Calculated properties

At the r²SCAN level, the hexagonal CdScHf2N2(10-12) surface (No. 194) shows a γ_surf of 1.75 J m-2.